Simulation summary

Crystal, Symmetry, Case, Functional, Cutoff frequency for 50% of the phonon heat transport [cm⁻¹], Cutoff frequency for 90% of the phonon heat transport [cm⁻¹]
beta-MoB2, R-3m, at 600 K, r²SCAN, 131, 230
silver iridium sulfide (AgIrS2), "P21/m, monoclinic", at 300 K, r²SCAN, 112, 160
InGaSeS, P-3m1, at 300 K, r2SCAN+rVV10, 54, 97
CaAl12O19, P63mc, at 300 K, r²SCAN, 219, 485
calcium oxide (CaO3), "Aea2, orthorhombic", at 300 K, r²SCAN, 76, 241
copper iridium fluoride (CuIrF6), "P-1, triclinic", at 300 K, r²SCAN, 59, 170
SmAlO3, Pnma, at 300 K, r²SCAN, 66, 433
SnFeLaSrO6, "Pc, monoclinic", at 300 K, r2SCAN+U, 52, 185
γ′-AlCu3, -, at 600 K, r²SCAN, 84, 142
P2S7, "P21/c, monoclinic", at 300 K, r2SCAN+rVV10, 37, 199
Mg2FeRuO6, R3, at 600 K, r2SCAN+U, 85, 177
LiSr2SiO4F, P21/m, at 300 K, r²SCAN, 83, 350